First-principles data

Task: estimate the r²SCAN+U result for tetragonal CrTiGeO6 in P42nm.
Answer: E above hull 49 meV atom⁻¹ and mass per unit volume 5.08 g/cm^3